Computed values

cubic sodium bromate (NaBrO₃) (P2₁3); DFT (r2SCAN); highest electromechanical coupling k² in the thickness-shear mode: 0.1 %; maximum e_31,f: 0.04 C m⁻²; highest figure of merit for piezoelectric energy harvesting: 0.03 GPa
tetragonal germanium disulfide (GeS₂) (I4̄2d); DFT (r2SCAN); highest electromechanical coupling k² in the thickness-shear mode: 0.6 %; maximum e_31,f: 0.16 C m⁻²; highest figure of merit for piezoelectric energy harvesting: 0.3 GPa
monoclinic LaNiTeO₆ (C2); r2SCAN+U and HSE06; highest electromechanical coupling k² in the thickness-shear mode: 5.2 %; maximum e_31,f: 1.06 C m⁻²; highest figure of merit for piezoelectric energy harvesting: 7.5 GPa
orthorhombic SrAl₂(PO₄)₂F₂ (P2₁2₁2₁); DFT (r2SCAN); highest electromechanical coupling k² in the thickness-shear mode: 4.1 %; maximum e_31,f: 0.82 C m⁻²; highest figure of merit for piezoelectric energy harvesting: 8.1 GPa
SrLaFeRuO6 (Pc); r2SCAN+U and HSE06; highest electromechanical coupling k² in the thickness-shear mode: 0.2 %; maximum e_31,f: 0.24 C m⁻²; highest figure of merit for piezoelectric energy harvesting: 0.26 GPa
monoclinic BaCuFeF₇ (Cc); r2SCAN+U and HSE06; highest electromechanical coupling k² in the thickness-shear mode: 1.8 %; maximum e_31,f: 0.26 C m⁻²; highest figure of merit for piezoelectric energy harvesting: 0.75 GPa
Mn3B7O13I (F-43c); r2SCAN+U and HSE06; highest electromechanical coupling k² in the thickness-shear mode: 6.3 %; maximum e_31,f: 0.92 C m⁻²; highest figure of merit for piezoelectric energy harvesting: 7.9 GPa
CdZnTe2 (R3m); r2SCAN+rVV10 and r2SCAN; highest electromechanical coupling k² in the thickness-shear mode: 0.0 %; maximum e_31,f: 0.04 C m⁻²; highest figure of merit for piezoelectric energy harvesting: 0 GPa